formula; symmetry; case; theory; remark; result
PdAgZnAl; F-43m; -; GGA-PBEsol; -; "N(E) within ~0.2 eV of EF 0.273 states/eV per atom; mean Fermi velocity ⟨vF⟩ 12.12 10⁵ m/s; modulus of rigidity (Hill average) 37.99 GPa; Young's modulus E in the Hill approximation 104.7 GPa; c11 159.2 GPa; c12 134.8 GPa"
MgZrZn; No. 129; -; LDA; -; N(E) within ~0.2 eV of EF 0.582 states/eV per atom
NbPdGe; No. 107; -; AM05; -; "N(E) within ~0.2 eV of EF 0.735 states/eV per atom; mean Fermi velocity ⟨vF⟩ 3.235 10⁵ m/s"
CaLaNi2Si4; Amm2; +1% biaxial strain in the (100) plane; LDA; -; N(E) within ~0.2 eV of EF 0.433 states/eV per atom
LaAg2Si2; I4/mmm; -; PBEsol+U; -; N(E) within ~0.2 eV of EF 0.258 states/eV per atom
Mo3TaC2N2; No. 166; lattice fixed to that of Zr3TaC2N2; GGA-PBEsol; -; N(E) within ~0.2 eV of EF 0.755 states/eV per atom
TiAgZn2; No. 225; lattice fixed to that of ZrAgZn2; PBEsol+SOC; -; "N(E) within ~0.2 eV of EF 0.674 states/eV per atom; mean Fermi velocity ⟨vF⟩ 3.143 10⁵ m/s"
BaGa4 (100) surface; No. 139; t_film = 11.3 Å; GGA-PBEsol; doubtful; N(E) within ~0.2 eV of EF 0.487 states/eV per atom